Computed values

CaZrV₂O₈ (I-4m2), F replacing O, site 8i at 0.32 0 0.06, in the growth that favours it most by r2SCAN with HSE06 band edges (remark: further charges may be stable) -> defect formation energy with EF halfway between the VBM and CBM -0.11 eV